Computed values

C28H32Br2CuN8O2 (P-1, No. 2) / r²SCAN+rVV10 / absolute difference between majority- and minority-spin VBM energies: 0.00 eV / energy of the other spin channel's band edge above the conduction band minimum: 1.75 eV
CuPd3O6 (P1) / r²SCAN+U / absolute difference between majority- and minority-spin VBM energies: 0.06 eV / energy of the other spin channel's band edge above the conduction band minimum: 0.53 eV
Mg2ScUO6 (R3, No. 146) / r²SCAN+U / absolute difference between majority- and minority-spin VBM energies: 1.20 eV / energy of the other spin channel's band edge above the conduction band minimum: 0.21 eV
nickel(II) antimonate (NiSb2O6) (P321, No. 150) / r²SCAN+U / absolute difference between majority- and minority-spin VBM energies: 0.08 eV / energy of the other spin channel's band edge above the conduction band minimum: 0.02 eV
Sr2Mn(PO4)(P2O7) (P2_1/c, No. 14) / r²SCAN+U / absolute difference between majority- and minority-spin VBM energies: 0.41 eV / energy of the other spin channel's band edge above the conduction band minimum: 2.35 eV
HgMnF6 (R-3) / r²SCAN+U / absolute difference between majority- and minority-spin VBM energies: 0.08 eV / energy of the other spin channel's band edge above the conduction band minimum: 0.57 eV
Tl2Np3TeO12 (P-1) / r²SCAN+U / absolute difference between majority- and minority-spin VBM energies: 0.89 eV / energy of the other spin channel's band edge above the conduction band minimum: 0.14 eV
Ce4WO10 (I4/m, No. 87) / r²SCAN+U / absolute difference between majority- and minority-spin VBM energies: 1.14 eV / energy of the other spin channel's band edge above the conduction band minimum: 0.03 eV
Rb2LiPuCl6 (Fm-3m) / r²SCAN+U / absolute difference between majority- and minority-spin VBM energies: 1.74 eV / energy of the other spin channel's band edge above the conduction band minimum: 1.67 eV
BiMn3(BO3)4 (C2, No. 5) / r²SCAN+U / absolute difference between majority- and minority-spin VBM energies: 0.07 eV / energy of the other spin channel's band edge above the conduction band minimum: 0.01 eV
Li4Mn3V(PO4)4 (Pm, No. 6) / r²SCAN+U / absolute difference between majority- and minority-spin VBM energies: 1.65 eV / energy of the other spin channel's band edge above the conduction band minimum: 0.04 eV
SrVMoO6 (P1, No. 1) / r²SCAN+U / absolute difference between majority- and minority-spin VBM energies: 1.95 eV / energy of the other spin channel's band edge above the conduction band minimum: 0.24 eV
GdY15O24 (C2, No. 5) / r2SCAN / absolute difference between majority- and minority-spin VBM energies: 0.10 eV / energy of the other spin channel's band edge above the conduction band minimum: 0.03 eV
Cu2Cl3 (Cc) / r²SCAN+U / absolute difference between majority- and minority-spin VBM energies: 0.37 eV / energy of the other spin channel's band edge above the conduction band minimum: 3.45 eV
C9H15GdO12 (Cc, No. 9) / r²SCAN+rVV10 / absolute difference between majority- and minority-spin VBM energies: 0.00 eV / energy of the other spin channel's band edge above the conduction band minimum: 0.00 eV
K2NaIrO4 (I-4, No. 82) / r2SCAN / absolute difference between majority- and minority-spin VBM energies: 0.90 eV / energy of the other spin channel's band edge above the conduction band minimum: 0.46 eV